When TiW4As4 [I4/m, No. 87] is calculated with r²SCAN, the cell volume V (Z = 2) is 304.4 Å³.
When SrPdPt2O6 [Cmmm, No. 65] is calculated with SCAN+rVV10, the cell volume V (Z = 2) is 243.5 Å³.
We ran r2SCAN+rVV10 on Rb2NaBiBr6 [Fm-3m] and found that its cell volume V is 1431 Å³, its number of atoms in the cell is 40 and its volume per atom is 35.78 Å³.
When Cs2AlH5 [I4mm, No. 107] is calculated with r²SCAN, the cell volume V is 2607 Å³ and the number of formula units Z is 16.
When Sr3SnTi2O9 [Cmmm, No. 65] is calculated with MACE-MPA-0+D3(BJ) (machine-learned potential), the cell volume V is 375.2 Å³ and the number of formula units Z is 2.
When SnGe3O8 [C2/m, No. 12] is calculated with rigid-ion Morse (force field), the cell volume V is 240.0 Å³ and the number of formula units Z is 2.
We ran r2SCAN+rVV10 on YIn3Se6 [R3, No. 146] and found that its cell volume V (hexagonal axes) is 791.1 Å³ and its number of atoms in the cell is 30.
When TiNi6Ga [P4/mmm, No. 123] is calculated with r2SCAN+rVV10, the cell volume V (Z = 1) is 88.72 Å³ and the volume per atom is 11.09 Å³.